- C16H16CdN6O8 (P-1): r2SCAN+rVV10 and r2SCAN Fröhlich α (electrons) 8.64, hole–LO-phonon Fröhlich coupling αh 6.65, mean longitudinal optical phonon energy 31 meV
- Ca5 N6 Si2 (C2/m), C_N, 4i site at (0.36, 0, 0.07): r2SCAN with HSE06 band edges PL FWHM (300 K, electron capture, initial charge 0) 0.58 eV